Zn$_5$S$_3$Te$_2$ (I$\bar{4}$m2, No. 119) | Stillinger-Weber (force field) | unit cell volume 465.4 Å³ | number of formula units Z 2
PdCuAgAu$_5$ (C2/c, No. 15) | r²SCAN | unit-cell volume (32 atoms) 527.8 Å³ | volume per atom 16.49 Å³
LiLuTe$_2$ (P$\bar{3}$m1, No. 164) | r²SCAN+rVV10 | volume of the conventional unit cell (Z = 1) 108.7 Å³
Ti$_2$MoC$_2$Si (P3m1, No. 156) | HSE03 | cell volume V 141.1 Å³ | number of formula units Z 2
PtZnC$_4$N$_4$ (P4$_2$/mcm, No. 132) | GGA-PBEsol | cell volume (Z = 2) 385.8 Å³
HfSi$_6$C$_4$Ge$_3$ (R3m, No. 160) | GFN1-xTB (tight binding) | volume of the conventional unit cell (hexagonal axes) 667.6 Å³ | number of formula units Z 3 | volume per atom 15.90 Å³
MoW$_8$Ir$_3$Pt$_3$Al$_9$ (P1, No. 1) | GGA-PBEsol | volume of the unit cell 359.5 Å³ | number of atoms in the cell 24 | volume per atom 14.98 Å³
MnNiBi (F$\bar{4}$3m, No. 216) | r²SCAN | unit-cell volume 222.5 Å³ | number of formula units Z 4
baria (P6$_3$mc, No. 186) | r²SCAN | conventional cell volume 195.2 Å³ | number of atoms in the cell 8
CsZnAlF$_6$ (P312, No. 149) | SevenNet-l3i5 (machine-learned potential) | unit cell volume (9 atoms) 159.1 Å³
MgIrZn (Amm2, No. 38) | BLYP | volume of the unit cell 187.0 Å³ | number of formula units Z 4
AlB$_2$N$_3$ (I$\bar{4}$m2, No. 119) | SevenNet-0 (machine-learned potential) | volume of the unit cell 88.43 Å³ | number of atoms in the cell 12